First-principles data

We ran r²SCAN on D022 niobium trialuminide [No. 139] and found that its unit cell volume (8 atoms) is 126.2 Å³. When NaSmTe2 [No. 166] is calculated with PBEsol, the unit cell volume (hexagonal axes, 12 atoms) is 383.9 Å³.